{"formula": "orthorhombic vanadium disulfide (VS2)", "sg": "Cmcm", "xc": "PBEsol+DMFT", "Sommerfeld parameter γ [mJ/(mol K²)]": 11.283}
{"formula": "trigonal Ta5Nb", "sg": "P-3m1", "xc": "PBEsol+DMFT", "Sommerfeld parameter γ [mJ/(mol K²)]": 19.062}
{"formula": "rhombohedral Li7SbO6", "sg": "R3", "xc": "r2SCAN", "heat capacity at constant volume (50 K) [J/(mol K)]": 14, "heat capacity at constant volume (100 K) [J/(mol K)]": 64, "heat capacity at constant volume (200 K) [J/(mol K)]": 179, "heat capacity at constant volume (298 K) [J/(mol K)]": 248, "heat capacity at constant volume (600 K) [J/(mol K)]": 318, "heat capacity at constant volume (1000 K) [J/(mol K)]": 337}
{"formula": "tetragonal CaCo2As2", "sg": "I4/mmm", "xc": "r2SCAN", "vibrational entropy S_vib at T = 50 K [J/(mol K)]": 10.5, "vibrational entropy S_vib at T = 100 K [J/(mol K)]": 44.0, "vibrational entropy S_vib at T = 200 K [J/(mol K)]": 107.0, "vibrational entropy S_vib at T = 298 K [J/(mol K)]": 151.5, "vibrational entropy S_vib at T = 600 K [J/(mol K)]": 235.5, "vibrational entropy S_vib at T = 1000 K [J/(mol K)]": 298.5}
{"formula": "gallium(III) arsenide (GaAs)", "lab value": "linear thermal expansion coefficient 5.75 10⁻⁶/K (zincblende, 300 K), Grüneisen parameter 0.72 (298 K), heat capacity 50.6 J/(mol K) (zincblende, 300 K), standard entropy 64.2 J/(mol K) (zincblende, 298.15 K)", "xc": "r2SCAN", "mean linear expansion coefficient α at 300 K [10⁻⁶/K]": 6.279, "macroscopic Grüneisen parameter at 300 K": 0.811, "heat capacity at constant pressure (300 K) [J/(mol K)]": 46.58, "entropy at 298.15 K [J/(mol K)]": 64.26}
{"formula": "HfTaMn2", "sg": "P4/mmm", "xc": "r2SCAN", "E_hull [meV per atom]": 100, "cohesive energy of the solid [eV/atom]": 5.24, "electronic DOS g(E_F) [per eV per atom]": 0.52, "γ_band [mJ/(mol K²)]": 4.88, "calculated density [g/cm3]": 13.15, "ΔH_f (incl. SOC) [eV/atom]": -0.059}
{"formula": "monoclinic Pd10CdNi", "sg": "C2/m", "xc": "PBEsol+DMFT", "Sommerfeld parameter γ [mJ/(mol K²)]": 63.35}
{"formula": "rhombohedral Y4Se2S", "sg": "R-3m", "xc": "r2SCAN+rVV10", "E_hull [meV per atom]": 7, "cohesive energy of the solid [eV/atom]": 5.52, "electronic DOS g(E_F) [per eV per atom]": 0.56, "γ_band [mJ/(mol K²)]": 9.17, "calculated density [g/cm3]": 5.24}
{"formula": "cubic Fe4RhAu", "sg": "F-43m", "xc": "r2SCAN", "E_hull [meV per atom]": 136, "cohesive energy of the solid [eV/atom]": 4.56, "electronic DOS g(E_F) [per eV per atom]": 0.56, "γ_band [mJ/(mol K²)]": 7.92, "calculated density [g/cm3]": 11.02, "ΔH_f (incl. SOC) [eV/atom]": 0.016}
{"formula": "tetragonal CsK2Cu2Cl7", "sg": "I4/mmm", "xc": "r2SCAN+rVV10", "E_hull [meV per atom]": 23, "cohesive energy of the solid [eV/atom]": 3.24, "electronic DOS g(E_F) [per eV per atom]": 0.20, "γ_band [mJ/(mol K²)]": 5.8, "calculated density [g/cm3]": 3.31}
{"formula": "tetragonal CaCoCH", "sg": "P4/nmm", "xc": "r2SCAN", "E_hull [meV per atom]": 92, "cohesive energy of the solid [eV/atom]": 4.44, "electronic DOS g(E_F) [per eV per atom]": 0.23, "γ_band [mJ/(mol K²)]": 2.16, "calculated density [g/cm3]": 4.12}
{"formula": "tetragonal Y5Pt2In", "sg": "I4/mcm", "xc": "r2SCAN", "E_hull [meV per atom]": 4, "cohesive energy of the solid [eV/atom]": 5.21, "electronic DOS g(E_F) [per eV per atom]": 0.99, "γ_band [mJ/(mol K²)]": 18.72, "calculated density [g/cm3]": 7.57, "ΔH_f (incl. SOC) [eV/atom]": -0.912}
{"formula": "orthorhombic Ca3Cu2Si3", "sg": "Cmcm", "xc": "r2SCAN", "E_hull [meV per atom]": 17, "cohesive energy of the solid [eV/atom]": 3.97, "electronic DOS g(E_F) [per eV per atom]": 0.43, "γ_band [mJ/(mol K²)]": 8.16, "calculated density [g/cm3]": 3.29}
{"formula": "Sc7Rh2Te2", "sg": "Imm2", "xc": "r2SCAN", "E_hull [meV per atom]": 4, "cohesive energy of the solid [eV/atom]": 4.87, "electronic DOS g(E_F) [per eV per atom]": 0.74, "γ_band [mJ/(mol K²)]": 19.1, "calculated density [g/cm3]": 5.31, "ΔH_f (incl. SOC) [eV/atom]": -0.899}
{"formula": "orthorhombic Ag2CdGeTe2Se2", "sg": "Fmm2", "xc": "r2SCAN+rVV10", "heat capacity at constant volume (50 K) [J/(mol K)]": 96.8, "heat capacity at constant volume (100 K) [J/(mol K)]": 153.6, "heat capacity at constant volume (200 K) [J/(mol K)]": 184.8, "heat capacity at constant volume (298 K) [J/(mol K)]": 192.8, "heat capacity at constant volume (600 K) [J/(mol K)]": 197.6, "heat capacity at constant volume (1000 K) [J/(mol K)]": 199.2}
{"formula": "orthorhombic V3B4", "sg": "Immm", "case": "uniaxially strained by -1.5% along [001]", "xc": "PBEsol+DMFT", "Sommerfeld parameter γ [mJ/(mol K²)]": 7.847}
{"formula": "MgZrRh2", "sg": "P4/mmm", "xc": "r2SCAN", "E_hull [meV per atom]": 21, "cohesive energy of the solid [eV/atom]": 5.40, "electronic DOS g(E_F) [per eV per atom]": 0.15, "γ_band [mJ/(mol K²)]": 1.44, "calculated density [g/cm3]": 8.29}
{"formula": "Pt2Sn3", "xc": "r2SCAN", "reaction volume change ΔV/V_0 (elements → compound) [%]": -4.70, "ΔH_f [kJ/mol]": -283.5, "formation energy relative to competing phases [kJ/mol]": -3.10, "Young's modulus [GPa]": 96.5, "K [GPa]": 119, "polycrystalline shear modulus [GPa]": 35}
{"formula": "Ag2Ga with Cu on 4 of 18 Ag sites", "xc": "r2SCAN", "reaction volume change ΔV/V_0 (elements → compound) [%]": -7.11, "ΔH_f [eV/atom]": 0.00133, "formation energy relative to competing phases [eV/atom]": 0.037}
{"formula": "hexagonal YGa2", "sg": "P6/mmm", "xc": "r2SCAN, harmonic, at constant volume", "harmonic heat capacity C_V at 298 K (r2SCAN) [J/(mol K)]": 71.1}
{"formula": "hexagonal Fe3Ir", "sg": "P63/mmc", "case": "biaxially strained by +1.5% in the (0001) plane", "xc": "PBEsol+DMFT", "Sommerfeld parameter γ [mJ/(mol K²)]": 17.508}
{"formula": "telluronevskite (Bi3TeSe2)", "sg": "P-3m1", "xc": "r2SCAN+rVV10", "E_hull [meV per atom]": 34, "cohesive energy of the solid [eV/atom]": 2.88, "electronic DOS g(E_F) [per eV per atom]": 0.03, "γ_band [mJ/(mol K²)]": 0.36, "calculated density [g/cm3]": 8.00, "ΔH_f (incl. SOC) [eV/atom]": -0.225}
{"formula": "tetragonal Zn2GeVP4", "sg": "I-4", "xc": "PBEsol+DMFT", "Sommerfeld parameter γ [mJ/(mol K²)]": 23.568}
{"formula": "tetragonal AgAlSiS4", "sg": "I-4", "xc": "PET-OMAD-S (machine-learned potential)", "lowest optical-branch frequency at the BZ center (negative for an imaginary mode) [cm-1]": 66.76, "mean linear expansion coefficient α at 300 K [10⁻⁶/K]": 9.633, "macroscopic Grüneisen parameter at 300 K": 0.692, "heat capacity at constant pressure (300 K) [J/(mol K)]": 150.36, "entropy at 298.15 K [J/(mol K)]": 192.29}
{"formula": "hexagonal Sc3NiRu2Sn3", "sg": "P-62m", "xc": "r2SCAN", "E_hull [meV per atom]": 53, "cohesive energy of the solid [eV/atom]": 4.95, "electronic DOS g(E_F) [per eV per atom]": 0.70, "γ_band [mJ/(mol K²)]": 14.76, "calculated density [g/cm3]": 7.65, "ΔH_f (incl. SOC) [eV/atom]": -0.600}
{"formula": "orthorhombic LaMgSi3", "sg": "Cmcm", "xc": "r2SCAN", "E_hull [meV per atom]": 101, "cohesive energy of the solid [eV/atom]": 4.33, "electronic DOS g(E_F) [per eV per atom]": 0.45, "γ_band [mJ/(mol K²)]": 5.35, "calculated density [g/cm3]": 3.99}
{"formula": "ZnGa2O4", "sg": "Imma", "xc": "r2SCAN", "heat capacity at constant volume (50 K) [J/(mol K)]": 14.0, "heat capacity at constant volume (100 K) [J/(mol K)]": 48.3, "heat capacity at constant volume (200 K) [J/(mol K)]": 103.6, "heat capacity at constant volume (298 K) [J/(mol K)]": 133.0, "heat capacity at constant volume (600 K) [J/(mol K)]": 161.7, "heat capacity at constant volume (1000 K) [J/(mol K)]": 170.1}
{"formula": "rhombohedral La2Ir5B2", "sg": "R-3m", "xc": "r2SCAN", "E_hull [meV per atom]": 0.0, "cohesive energy of the solid [eV/atom]": 6.98, "electronic DOS g(E_F) [per eV per atom]": 0.29, "γ_band [mJ/(mol K²)]": 6.03, "calculated density [g/cm3]": 14.77, "ΔH_f (incl. SOC) [eV/atom]": -0.753}
{"formula": "monoclinic CsSi2O4(OH)", "sg": "C2/m", "xc": "r2SCAN, harmonic", "ω_upper/ω_lower of the lowest phonon gap (r2SCAN, 1 if none)": 1.19, "E_ZPE (r2SCAN) [meV per atom]": 106.6, "S_vib(298 K, r2SCAN) [J/(mol K)]": 177.3}
{"formula": "LaHBr2", "sg": "P63/mmc", "xc": "r2SCAN+rVV10, harmonic, at constant volume", "harmonic heat capacity C_V at 298 K (r2SCAN) [J/(mol K)]": 78.8}
{"formula": "hexagonal Cr4GaGeC2", "sg": "P-6m2", "xc": "r2SCAN", "E_hull [meV per atom]": 3, "cohesive energy of the solid [eV/atom]": 4.56, "electronic DOS g(E_F) [per eV per atom]": 0.53, "γ_band [mJ/(mol K²)]": 10.00, "calculated density [g/cm3]": 6.54}
{"formula": "tetragonal Cr3Pd12Au", "sg": "P4/mmm", "xc": "r2SCAN", "E_hull [meV per atom]": 1, "cohesive energy of the solid [eV/atom]": 4.08, "electronic DOS g(E_F) [per eV per atom]": 1.36, "γ_band [mJ/(mol K²)]": 51.4, "calculated density [g/cm3]": 11.32, "ΔH_f (incl. SOC) [eV/atom]": -0.138}